Formula  Symmetry  Functional  Minimum cobalt–aluminum bond distance d<sub>min</sub> [Å]  Minimum iridium–aluminum bond distance d<sub>min</sub> [Å]
CoIrAl2  P4/mmm  DFT (r2SCAN)  2.48  2.58